Calculated properties

- TaGa2Al [I4/mmm]: PET-OMat-S (machine-learned potential) cell volume V 127.3 Å³, number of formula units Z 2, volume per atom 15.91 Å³
- MgIn2SnO6 [R3]: DFT-HSE06 cell volume V (hexagonal axes) 358.2 Å³, number of atoms in the cell 30, volume per atom 11.94 Å³
- Sn3Ge2 [R3m]: DFT-r2SCAN cell volume V (hexagonal axes) 904.6 Å³, number of formula units Z 6
- WMoS2Se2 [P-6m2]: PBE+D3(BJ) cell volume V 111.2 Å³, number of formula units Z 1